DFT results

Q: What does r2SCAN with spin-orbit coupling give for NaSbSe₂ in Cc?
A: The VBM spin splitting (r2SCAN) is 63 meV, the αR (VBM, r2SCAN) is 0.49 eV Å, the r²SCAN VB-edge uniaxial spin fraction is 72 %, the CB-edge spin splitting Δc from r2SCAN is 44 meV and the valence-band-edge valley splitting calculated with r²SCAN is 0.000 meV.

Task: estimate the r2SCAN with spin-orbit coupling result for KMgBi in P4/nmm.
Answer: VBM spin splitting (r2SCAN) 0.000 meV, αR (VBM, r2SCAN) 0.00 eV Å, CB-edge spin splitting Δc from r2SCAN 0.000 meV, CBM Rashba splitting parameter calculated with r²SCAN 0.00 eV Å and valence-band-edge valley splitting calculated with r²SCAN 0.000 meV